Simulation summary

| Crystal | Symmetry | Method | Remark | Result |
|---|---|---|---|---|
| Ti2FePt9 | P4/mmm | EAM (force field) | not the ground state | cell volume 179.2 Å³; number of formula units Z 1; volume per atom 14.94 Å³ |
| W2TiMoSe8 | P3m1 | r2SCAN+rVV10 | - | cell volume 253.2 Å³; number of formula units Z 1 |
| PdMoO4 | P-1 | r2SCAN+U | - | cell volume 150.8 Å³; number of formula units Z 2 |
| Mo2Si3C5 | R3m | HSE | - | cell volume (hexagonal axes, 30 atoms) 334.4 Å³ |
| In3As2Sb | Imm2 | PET-OMat-S (machine-learned potential) | - | cell volume (12 atoms) 382.1 Å³; volume per atom 31.84 Å³ |
| Cu2Mn2OSe2 | I4/mmm | r²SCAN | - | cell volume 222.3 Å³; number of atoms in the cell 14; volume per atom 15.88 Å³ |
| In2AsSb | P3m1 | AM05 | - | cell volume (4 atoms) 126.6 Å³ |
| AgNaIn2Te4 | Fmm2 | BEEF-vdW | - | cell volume (Z = 4) 1217 Å³ |
| MgInAlTe4 | I-4 | r2SCAN+rVV10 | - | cell volume (Z = 2) 469.1 Å³ |
| Rb2KHoF6 | P21/c | r²SCAN | - | cell volume 391.8 Å³; number of atoms in the cell 20 |
| Cu2ZnGeTe3Se | Cm | PET-MAD-S 1.6 (machine-learned potential) | - | cell volume 413.1 Å³; number of atoms in the cell 16; volume per atom 25.82 Å³ |
| MgIn2Ga | I-4m2 | r²SCAN | - | cell volume (8 atoms) 178.2 Å³ |
| In4AlP2As3 | Cm | DFT-LDA | - | cell volume 506.8 Å³; number of formula units Z 2 |
| Mg2CdWO6 | Imm2 | r²SCAN | - | cell volume 297.9 Å³; number of atoms in the cell 20 |
| NbRh2Zn | Fm-3m | r²SCAN | - | cell volume 234.2 Å³; number of formula units Z 4 |
| La6O6SeS2 | P-31m | r²SCAN | - | cell volume (15 atoms) 301.8 Å³ |
| Ta7Pb2C6 | P-3m1 | r²SCAN | - | cell volume (15 atoms) 213.6 Å³ |
| delafossite ScCuO2 | R-3m | DFT-LDA | - | cell volume (hexagonal axes, 12 atoms) 145.5 Å³ |
| Zr2Ni4ZnAl | P-3m1 | DFT-LDA | - | cell volume (8 atoms) 109.6 Å³; volume per atom 13.69 Å³ |
| lithium scandate (LiScO2) | I41/amd | GGA-PBEsol | - | cell volume 160.7 Å³; number of atoms in the cell 16 |
| RbNaTl2Si2 | P4mm | GGA-PBEsol | - | cell volume 173.2 Å³; number of formula units Z 1 |
| Ga3N2Sb | Cm | HSE | - | cell volume (Z = 4) 388.8 Å³ |
| ThGa | Pnma | r²SCAN | - | cell volume (16 atoms) 413.3 Å³; volume per atom 25.83 Å³ |
| TiFeBe4 | P-6m2 | r²SCAN | - | cell volume (Z = 1) 61.68 Å³ |